Simulation summary

Within PET-OMat-S (machine-learned potential), SnSi2 (P3m1) is found to have a unit-cell volume (6 atoms) of 151.5 Å³.
ZnPtAgGa (F-43m) was studied in rev-vdW-DF2, where its unit-cell volume (16 atoms) equals 249.6 Å³.